First-principles data

Ta3VS10 (space group Pmm2) was studied in MACE-MPA-0 (machine-learned potential), where its unit-cell volume equals 309.0 Å³ and its number of atoms in the cell equals 14.
CdHg3S3Se (space group R3m) was studied in PBEsol, where its volume of the conventional unit cell (hexagonal axes, 24 atoms) equals 628.4 Å³ and its volume per atom equals 26.18 Å³.
Ni3CdZn2Al12 (space group I4/mcm) was studied in r²SCAN, where its cell volume V (Z = 4) equals 1117 Å³.
Within r²SCAN, Zr4GaCdC2 (space group P-6m2) is found to have a conventional cell volume (8 atoms) of 141.6 Å³.